With r2SCAN with spin–orbit coupling, we obtain for free holes in Cu2ZnGeTe3S (Cm) (remark: The undoped crystal's own electrons and holes change the coefficient by 10 μV/K or more up to 10¹⁹ per cm³ at 300 K, up to 10²⁰ at 600 K and up to 10²⁰ at 900 K, and the second set's often at heavier doping and lower temperature too. Those values, of which some even have their sign reversed, hang on the overlap, and on giving electrons and holes the same relaxation time. r2SCAN can close a real gap. HSE06 gives these bands a gap of 0.41 eV) a maximum power factor divided by relaxation time at 600 K with a Seebeck coefficient magnitude of at least 100 μV/K of 31 ×10¹⁰ W/(m K² s).
With r2SCAN, we obtain for MgTi3C (Pm-3m) (on the lattice of MgZr3C) a nearest-neighbor distance averaged over all atoms of 2.489 angstrom and an average nearest-neighbor distance at the 2-coordinate Ti site of 2.298 angstrom.
Calculations on Fe5B2 (Cmmm) with r2SCAN yield a second-order elastic constant C44 of 132 GPa, a second-order elastic constant C55 of 161 GPa and a second-order elastic constant C66 of 126 GPa.
Calculations on sulfur incorporated on the fluorine sublattice in potassium calcium fluoride KCaF3 (Pnma) (Wyckoff position 8d at (0.21, 0.54, 0.71)) with DD-RSH-CAM (remark: further charges may be stable) yield a trap level Et − Ev (0/-1) of 8.17 eV and a trap depth Ec − Et (0/-1) of 5.15 eV.